{"formula": "12R-Rb2LiFeF6", "sg": "No. 166", "xc": "PBEsol+DMFT at 600 K, paramagnetic", "largest unscreened (instantaneous) local moment along one axis within DMFT [μ_B]": 4.84, "largest screened local moment along one axis from paramagnetic DMFT [μ_B]": 4.82}